Computed values

We ran HSE on Cd<sub>5</sub>STe<sub>4</sub> [Imm2, No. 44] and found that its unit cell volume is 662.4 Å³ and its number of formula units Z is 2.

We ran Stillinger-Weber (force field) on Zn<sub>3</sub>SeTe<sub>2</sub> [I-4m2, No. 119] and found that its unit cell volume (Z = 2) is 318.0 Å³ and its volume per atom is 26.50 Å³.

When Fe2OF4 [C2/m] is calculated with r2SCAN+U, the unit cell volume is 376.9 Å³ and the number of atoms in the cell is 28.

We ran r²SCAN on the La-Ag-Zn compound La<sub>8</sub>Ag<sub>2</sub>Zn [C2/m, No. 12] and found that its unit cell volume is 695.2 Å³ and its number of formula units Z is 2.

When MoOBr<sub>2</sub>I<sub>2</sub> [C2/m, No. 12] is calculated with r2SCAN+rVV10, the unit cell volume (12 atoms) is 333.2 Å³.

We ran r²SCAN on CaYMnZrO<sub>6</sub> [Cc, No. 9] and found that its unit cell volume is 984.0 Å³ and its number of formula units Z is 8.

We ran PET-OMat-S (machine-learned potential) on RbKMoCl<sub>4</sub>Br<sub>2</sub> [C2, No. 5] and found that its unit cell volume (18 atoms) is 562.1 Å³ and its volume per atom is 31.23 Å³.

When Nb4SSe7 [P3m1] is calculated with PBE+D3(BJ), the unit cell volume is 244.1 Å³ and the number of atoms in the cell is 12.

When the niobium molybdenum sulfide NbMoS<sub>4</sub> [Cm, No. 8] is calculated with GFN1-xTB (tight binding) (remark: doubtful: it relaxed to a cell whose proportions differ from the given one's by over 8%), the unit cell volume (12 atoms) is 197.9 Å³.

When ordered ZnS0.25Te0.25Se0.5 [Pm] is calculated with Stillinger-Weber (force field), the unit cell volume is 377.4 Å³ and the number of atoms in the cell is 16.

We ran LAK on Zr3Ni2PdAl3 [P-62m] and found that its unit cell volume (9 atoms) is 153.7 Å³.

We ran r2SCAN+rVV10 on the sodium lithium gold oxide NaLi<sub>4</sub>AuO<sub>4</sub> [C2/m, No. 12] and found that its unit cell volume is 214.0 Å³ and its number of formula units Z is 2.

When Y<sub>8</sub>P<sub>3</sub>Te<sub>3</sub>S [R-3m, No. 166] is calculated with r2SCAN+rVV10, the unit cell volume (hexagonal axes, 45 atoms) is 1185 Å³.

We ran r2SCAN+rVV10 on beta-Na<sub>2</sub>S<sub>2</sub> and found that its unit cell volume (Z = 2) is 172.2 Å³.

When the indium tin arsenide InSnAs [F-43m, No. 216] is calculated with LDA, the unit cell volume is 331.9 Å³ and the number of formula units Z is 4.

We ran r²SCAN on the Fe-Pd compound FePd<sub>3</sub> [R-3m, No. 166] and found that its unit cell volume (hexagonal axes, Z = 9) is 518.4 Å³ and its volume per atom is 14.40 Å³.

When the sodium barium phosphide NaBaP [P-62m, No. 189] is calculated with r2SCAN+SOC, the unit cell volume (Z = 3) is 256.2 Å³.

We ran GGA-PBE on Co3NiSb6As6 [R-3] and found that its unit cell volume (hexagonal axes) is 999.4 Å³ and its number of atoms in the cell is 48.

When the magnesium zinc oxide MgZnO<sub>2</sub> [R3m, No. 160] is calculated with GGA-PBE, the unit cell volume (hexagonal axes) is 149.3 Å³ and the number of atoms in the cell is 12.

When VAsO<sub>5</sub> [P1, No. 1] is calculated with r²SCAN, the unit cell volume (Z = 3) is 370.6 Å³.

We ran GGA-PBE on the Mo-Al compound MoAl [Cmmm, No. 65] and found that its unit cell volume is 61.34 Å³ and its number of formula units Z is 2.

We ran PBE+D4 on the Hg-Zn compound Hg<sub>3</sub>Zn [Pm-3m, No. 221] and found that its unit cell volume (4 atoms) is 87.80 Å³ and its volume per atom is 21.95 Å³.

When the sodium vanadium chromium oxide NaV<sub>4</sub>Cr<sub>3</sub>O<sub>12</sub> [P1, No. 1] is calculated with PBE+U, the unit cell volume is 209.2 Å³ and the number of formula units Z is 1.

We ran r²SCAN on TiNb2Ni3Cu3Al3 [Imm2] and found that its unit cell volume (24 atoms) is 319.3 Å³ and its volume per atom is 13.30 Å³.

We ran GGA-PBEsol on the Au-Pb-Bi compound AuPbBi [P3m1, No. 156] and found that its unit cell volume is 84.35 Å³, its number of formula units Z is 1 and its volume per atom is 28.12 Å³.

When the indium aluminum oxide InAlO<sub>3</sub> [P6<sub>3</sub>/mmc, No. 194] is calculated with r²SCAN, the unit cell volume (Z = 2) is 108.7 Å³.

When the niobium nickel germanide NbNiGe [I4/mmm, No. 139] is calculated with GGA-PBEsol, the unit cell volume is 168.5 Å³ and the number of formula units Z is 4.

When LiZr3Te6 [P-3m1] is calculated with r²SCAN, the unit cell volume is 294.9 Å³ and the number of atoms in the cell is 10.

When the yttrium nickel aluminum germanide Y<sub>3</sub>NiAl<sub>3</sub>Ge<sub>2</sub> [P-62m, No. 189] is calculated with GGA-PBE, the unit cell volume is 175.2 Å³ and the number of formula units Z is 1.

We ran AM05 on ZnBiP [I212121] and found that its unit cell volume (12 atoms) is 275.4 Å³.

When Ti<sub>2</sub>TaNbCo<sub>4</sub>Al<sub>4</sub> [Cm, No. 8] is calculated with GGA-PBEsol, the unit cell volume is 326.6 Å³ and the number of formula units Z is 2.

When the indium gallium aluminum phosphide InGaAlP<sub>3</sub> [P3m1, No. 156] is calculated with GGA-PBE, the unit cell volume (Z = 2) is 271.6 Å³.